Calculated properties

1. SnCdGeAsP (space group P1, No. 1): r2SCAN (remark: may be too low, without LO-TO splitting) ω_max 329 1/cm
2. InZr2N MAX phase: r2SCAN ω_max 515 1/cm, centroid of the phonon DOS 237 1/cm, Θ_D from the first moment of the phonon DOS 455 K, widest gap in the phonon density of states 170 1/cm, zero-point energy (ZPE) 44.1 meV atom⁻¹, constant-volume specific heat capacity at 298 K 0.281 kJ/(kg K)
3. V2MgAg2BaO8 (space group P-3, No. 147): r2SCAN ω_max 930 1/cm, ω_LO,max at Γ 930 1/cm
4. Cr2MnNa2Se6 (space group C2/m, No. 12): r2SCAN (remark: may be too low, without LO-TO splitting) ω_max 290 1/cm
5. GaY3O6 (space group Cmc21, No. 36): r2SCAN ω_max 693 1/cm, ω_LO,max at Γ 693 1/cm, centroid of the phonon DOS 338 1/cm, Θ_D from the first moment of the phonon DOS 648 K, widest gap in the phonon density of states 31 1/cm, zero-point energy (ZPE) 62.8 meV atom⁻¹
6. GaNiNd3S7 (space group P63, No. 173): r2SCAN ω_max 391 1/cm, ω_LO,max at Γ 391 1/cm, centroid of the phonon DOS 193 1/cm, Θ_D from the first moment of the phonon DOS 371 K, widest gap in the phonon density of states 33 1/cm, zero-point energy (ZPE) 35.9 meV atom⁻¹
7. SrCa(CO3)2 (space group Pmc21): r2SCAN ω_max 1611 1/cm, ω_LO,max at Γ 1611 1/cm, centroid of the phonon DOS 533 1/cm, Θ_D from the first moment of the phonon DOS 1023 K, widest gap in the phonon density of states 326 1/cm, zero-point energy (ZPE) 99.2 meV atom⁻¹
8. Au5Ca (space group F-43m, No. 216): r2SCAN ω_max 218 1/cm, centroid of the phonon DOS 89 1/cm, Θ_D from the first moment of the phonon DOS 172 K, widest gap in the phonon density of states 22 1/cm, zero-point energy (ZPE) 16.6 meV atom⁻¹, constant-volume specific heat capacity at 298 K 0.143 kJ/(kg K)